Computed values

trigonal Ba₂AlV₂F₁₁ [P3₂, No. 145] by r2SCAN+U => mean atomic volume 13.9 Å^3/atom